First-principles data

| Formula | Symmetry | Functional | Cell volume [Å³] | Number of formula units Z |
|---|---|---|---|---|
| orthorhombic HfGe₂ | Fddd | PET-OMat-S (machine-learned potential) | 430.6 | 8 |